Q: What does PBEsol give for tetragonal MoCo₂Ti [I4/mmm, #139]?
A: The cell volume V is 99.71 Å³, the number of formula units Z is 2 and the volume per atom is 12.46 Å³.

Q: What does PBE give for cubic LaCrN₃ [Pm3̄m, #221]?
A: The cell volume V is 56.45 Å³, the number of formula units Z is 1 and the volume per atom is 11.29 Å³.

Task: estimate the rVV10 result for tetragonal vanadium(V) oxide arsenate [P4/nmm, #129].
Answer: cell volume V 178.2 Å³ and number of atoms in the cell 14

Task: estimate the MACE-MPA-0 (machine-learned potential) result for rhombohedral InBNAs [R3m, #160].
Answer: cell volume V (hexagonal axes, Z = 3) 185.3 Å³

Q: What does HSE06 give for monoclinic Ni₆Au₂SnPb₁₁ [Pm, #6]?
A: The cell volume V is 443.4 Å³, the number of formula units Z is 1 and the volume per atom is 22.17 Å³.

Q: What does LDA give for PbBi2S4 [R-3m]?
A: The cell volume V (hexagonal axes, Z = 3) is 520.0 Å³ and the volume per atom is 24.76 Å³.

Task: estimate the LDA result for AlB2-type manganese diboride [P6/mmm, #191] (remark: not the ground state).
Answer: cell volume V 21.47 Å³ and number of formula units Z 1

Q: What does PBEsol give for tetragonal SnPb₅Si₂ [I4̄, #82]?
A: The cell volume V (16 atoms) is 547.7 Å³ and the volume per atom is 34.23 Å³.

Q: What does PBEsol give for rhombohedral BaMgAgGa [R3m, #160]?
A: The cell volume V (hexagonal axes) is 328.4 Å³, the number of formula units Z is 3 and the volume per atom is 27.37 Å³.

Task: estimate the PET-OMat-S (machine-learned potential) result for orthorhombic Pd₃Pt₂AuIn₆ [Immm, #71].
Answer: cell volume V 445.6 Å³ and number of formula units Z 2

Q: What does PBEsol give for trigonal Mn₂PtNi₉ [P3̄m1, #164]?
A: The cell volume V (12 atoms) is 133.6 Å³.

Q: What does r2SCAN give for monoclinic LiMn₃Fe₂S₆ [C2, #5]?
A: The cell volume V is 486.5 Å³, the number of atoms in the cell is 24 and the volume per atom is 20.27 Å³.

Task: estimate the r2SCAN result for rhombohedral SiPO₃N [R3, #146].
Answer: cell volume V (hexagonal axes) 965.5 Å³ and number of formula units Z 9

Task: estimate the MACE-MPA-0 (machine-learned potential) result for orthorhombic ZrNb₂Mn [Immm, #71].
Answer: cell volume V 137.9 Å³, number of formula units Z 2 and volume per atom 17.24 Å³

Task: estimate the LDA result for 1T-Nb2CS2 [P-3m1].
Answer: cell volume V 76.23 Å³ and number of atoms in the cell 5

Q: What does PBEsol give for monoclinic PdNi₃Ag₂Sn₂ [Pm, #6]?
A: The cell volume V is 118.7 Å³ and the number of formula units Z is 1.